Calculated properties

We ran r2SCAN+DMFT at 300 K with a fixed double counting, paramagnetic on Y2FeIr3 (P63/mmc) (double counting: fixed, kelvin: 300) and found that its DMFT-calculated electronic gap of the paramagnet is 0.0 eV, its largest screened local moment along one axis from paramagnetic DMFT is 1.24 μB and its highest DMFT-calculated instantaneous local moment along the quantization axis is 2.23 μB. When orthorhombic Sc3CoP2 (Pnma, #62) is calculated with PBEsol+DMFT at 600 K with a fixed double counting, paramagnetic, the DMFT-calculated electronic gap of the paramagnet is 0.0 eV, the correlation-induced mass enhancement calculated with DMFT is 1.06, the DMFT electronic specific heat coefficient per formula unit is 7.3 mJ/(mol K²), the DMFT local moment μ_loc (instantaneous) is 1.371 μB and the long-lived local magnetic moment (DMFT) is 0.07 μB. When orthorhombic Ti4GeC2 (Cmcm, #63) is calculated with PBEsol+DMFT at 600 K with a fixed double counting, paramagnetic, the DMFT-calculated electronic gap of the paramagnet is 0.0 eV, the correlation-induced mass enhancement calculated with DMFT is 1.15, the DMFT electronic specific heat coefficient per formula unit is 8.8 mJ/(mol K²), the highest DMFT-calculated instantaneous local moment along the quantization axis is 1.58 μB and the largest screened local moment along one axis from paramagnetic DMFT is 0.10 μB. We ran PBEsol+DMFT at 600 K with a fixed double counting, paramagnetic on orthorhombic Fe5Sn (Cmmm, #65) (double counting: fixed, bands: pbesol, kelvin: 600) and found that its DMFT-calculated electronic gap of the paramagnet is 0.0 eV, its largest screened local moment along one axis from paramagnetic DMFT is 2.35 μB and its highest DMFT-calculated instantaneous local moment along the quantization axis is 2.62 μB. We ran PBEsol+DMFT at 600 K with a fixed double counting, paramagnetic on Ti5VCrBi (Pmm2) (double counting: fixed, bands: pbesol, kelvin: 600) and found that its DMFT-calculated electronic gap of the paramagnet is 0.0 eV, its correlation-induced mass enhancement calculated with DMFT is 1.71, its DMFT electronic specific heat coefficient per formula unit is 62.3 mJ/(mol K²), its long-lived local magnetic moment (DMFT) is 1.81 μB and its DMFT local moment μ_loc (instantaneous) is 2.79 μB.